| Crystal | Space group | Method | Remark | Total magnetic moment per formula unit [μB] |
|---|---|---|---|---|
| YCo3Ni2 | P6/mmm | r²SCAN | - | 5.81 |
| NiPd3O8 | R-3m | r²SCAN | - | 0.00 |
| Na3USn2Se6 | C2/m | r2SCAN+rVV10 | - | 0.00 |
| NiMnF8 | P21212 | r2SCAN+rVV10 | - | 0.00 |
| AlS | R3m | r²SCAN | - | 0.00 |
| V2O3F2 | Cmmm | r2SCAN+rVV10 | - | 0.00 |
| SrMg2In2 | I4/mmm | r2SCAN+rVV10 | - | 0.00 |
| RhPdPt2 | P4/mmm | r²SCAN | - | 2.14 |
| FeCSe3 | R-3c | r²SCAN | another spin order may be lower | 1.88 |
| HfCo2Ag | P4/mmm | r²SCAN | another spin order may be lower | 0.89 |
| Fe13O14 | R-3 | r2SCAN+U | - | 4.00 |
| Ni4MnGe3 | Im-3m | optB86b-vdW | not the ground state | 3.88 |
| Cs4MnCoS4 | I222 | r²SCAN | another spin order may be lower | 8.0 |
| Sr2NiO3I | P4/nmm | r²SCAN | another spin order may be lower | 1.06 |
| KRa2Cr2F11 | I4/mmm | r2SCAN+U | - | 0.00 |
| ScCuZnP2 | P3m1 | r2SCAN+rVV10 | - | 0.00 |
| Na2Mg3C6Cl8 | C2/m | r2SCAN+rVV10 | - | 0.00 |
| (H3O)Fe(H5O2)F5·2H2O | Pc | r2SCAN+U+rVV10 | - | 0.00 |
| Tl2CuNbTe4 | C2 | r2SCAN+rVV10 | - | 0.00 |
| CsSmSe4 | P4/nbm | r2SCAN+rVV10 | 4f moments left out | 0.00 |
| Ca2IrGa3 | P63/mmc | r²SCAN | - | 0.00 |
| AgNiRuO4 | P2/m | r2SCAN+U | - | 1.00 |
| Mg6Bi3As | Ia-3 | r²SCAN | - | 0.00 |
| Rb6Cr2O7 | P21/c | r²SCAN | - | 0.00 |